perovskite KMgF3 (Pm-3m), at 600 K by r2SCAN → cutoff frequency for 50% of the phonon heat transport in 100 nm grains 165 1/cm, cutoff frequency for 90% of the phonon heat transport in 100 nm grains 347 1/cm
LaTaSi (P4/nmm, #129) by r2SCAN → K0 74 GPa
Ti2MnIr2AuGa2 (Pmm2, #25) by r2SCAN → PDOS(EF) of titanium 3d orbitals per eV per atom of Ti 0.33, PDOS(EF) of manganese 3d orbitals per eV per atom of Mn 0.34, PDOS(EF) of iridium 5d orbitals per eV per atom of Ir 0.21, PDOS(EF) of gold 5d orbitals per eV per atom of Au 0.078, PDOS(EF) of gallium 4s orbitals per eV per atom of Ga 0.009, PDOS(EF) of gallium 4p orbitals per eV per atom of Ga 0.11
Sc4Pd7Ge6 (Im-3m), (321) surface by r2SCAN → E_surf 1.4 J m⁻²
C12H16Cl3N8Ru (C2/c, #15) by r²SCAN+rVV10 shifted to the HSE06 gap → real part of the refractive index at 589 nm with the electric field 41° off the a axis 1.79, refractive index along the b axis at 589 nm 1.79, RI at 589 nm (41° from the c axis) 1.82
RuAlSi (P-1, #2) by r2SCAN → maximum ρλ over the transport axes 91.4 ×10⁻¹⁶ Ω m²
Zr2Sb (I4/mmm, #139) by PBEsol+SOC → superconducting pairing gap 0.25 meV, spread in the pairing gap Δ 49 %, λL 69 nm, superconducting coherence length 190 nm, γ (with electron-phonon mass enhancement) 9.5 mJ/(K² mol of formula units), density of states at the Fermi level for both spins 0.87 per eV per atom
Sb(SO4)2 (P-3m1, #164) by r²SCAN+rVV10 → visible transmittance T_vis at a film thickness of 10 nm 73 %, energy width ΔE of the hyperbolic window 0.86 eV, mean ε2 over 800–2500 nm (interband only, no Drude term) 0.00
CuScZrS4 (Imma), holes by HSE06+SOC → peak relaxation-time-normalized power factor at 300 K 12 ×10¹⁰ W/(m K² s), peak relaxation-time-normalized power factor at 600 K 31 ×10¹⁰ W/(m K² s), peak relaxation-time-normalized power factor at 900 K 52 ×10¹⁰ W/(m K² s)
Pd5SbGe (P4/mmm) by HSE06 → near-Fermi-level density of states (DOS, window half-width ≈ 0.2 eV) 0.285 states/eV per atom
LaIr2O6 (P-31m) by r²SCAN+SOC → magnetic anisotropy constant K 9.35 MJ/m³, magnetocrystalline anisotropy (MCA) 3.6 meV per magnetic atom
MgCd5S2Te4 (Cm, #8), neutral Te vacancy defect (site 3 of 4), 24-atom simulation cell, with respect to the elemental phases by r2SCAN → defect formation energy 2.7 eV
Mg3Pd2Au (P4/mmm, #123) by r2SCAN → DOS at EF 0.33 per eV per atom
Pd4Ga3 (R-3, #148) by r2SCAN (remark: metallic, and in good metals electrons carry most of the heat) → B/G ratio 5.79, longitudinal speed of sound 4.26 km s⁻¹, speed of sound (transverse waves) 1.60 km s⁻¹, average sound speed v_avg 1.81 km s⁻¹, Debye temp. 219 K, minimum phonon thermal conductivity 0.69 W/(m K)
FrK2TaTe4 (I-42m) by HSE06 → computed energy band gap 1.9 eV
SrSn2As2 (R-3m, #166) by r²SCAN+rVV10 → average Sr Bader charge 1.41 e, average Sn Bader charge 0.53 e, average As Bader charge -1.23 e